Simulation summary

Ga3AlAs3Bi (R3m) by HSE06 -> cell volume V (hexagonal axes, 24 atoms) 600.5 Å³
Al2CO (I-42d) by r2SCAN -> cell volume V 178.7 Å³, number of atoms in the cell 16
Pt2Cu3Al3 (P-6m2, no. 187) by PBE -> cell volume V 120.9 Å³, number of atoms in the cell 8
TiMo4 (Fmmm) by PET-MAD-S 1.6 (machine-learned potential) -> cell volume V 317.0 Å³, number of formula units Z 4
CBr4N2S3 (Pna21) by r2SCAN+D4 -> cell volume V (40 atoms) 955.2 Å³
HfZrO4 (R-3m, no. 166) by PBEsol -> cell volume V (hexagonal axes, 36 atoms) 384.9 Å³
L10 CuNi by MEAM (force field) -> cell volume V (Z = 1) 22.70 Å³
antifluorite Ag2Te by LDA -> cell volume V 278.9 Å³, number of formula units Z 4
Zr2NiSbP (P63/mmc, no. 194) by vdW-DF3-opt2 -> cell volume V (Z = 2) 182.9 Å³
PdAg4Au7 (P2/m, no. 10) by r2SCAN -> cell volume V 412.3 Å³, number of formula units Z 2
AlInCl6 (C2/c, no. 15) by rev-vdW-DF2 -> cell volume V 780.2 Å³, number of formula units Z 4
CaHF (Pmc21, no. 26) by SevenNet-l3i5+D3(BJ) (machine-learned potential) -> cell volume V 143.7 Å³, number of formula units Z 4, volume per atom 11.98 Å³
In13C2 (R-3m) by r2SCAN -> cell volume V (hexagonal axes, 45 atoms) 1279 Å³, volume per atom 28.43 Å³
PbHg2Te3 (P-3m1) by r2SCAN -> cell volume V 181.5 Å³, number of formula units Z 1
WSnTeSe3 (C2/m) by optB88-vdW -> cell volume V (Z = 4) 702.1 Å³
rock-salt ScN (Fm-3m) by r2SCAN -> cell volume V 91.01 Å³, number of formula units Z 4